DFT results

Formula & Space group & Functional & Result \\
\hline
Mg2Rh2Si & P4/mbm, No. 127 & DFT (r2SCAN) & Vzz(Si) 7.10 ×10²¹ V/m²; EFG asymmetry parameter η at the Si site 0.00 \\
Pt2Cu3 & C2/m, No. 12 & DFT (r2SCAN) & ρλ along the worst axis 13.4 ×10⁻¹⁶ Ω m² \\
TaNb2Mo & Immm, No. 71 & DFT (r2SCAN) & electron-phonon resistivity at 300 K 14.0 micro-ohm cm \\
ordered Cd0.8Zn0.2Se & R3m, No. 160 & HSE06 + spin-orbit coupling & undoped a-axis Seebeck coefficient at 900 K -588 μV/K; Sc (undoped, 900 K) -756 μV/K \\